Formula, System, Method, Average surface stress (fxx + fyy)/2 (positive in tension) [N/m]
β-AgBiSe₂(101̄1) surface, "top layer half a layer of Bi, then Se", r²SCAN, 0.2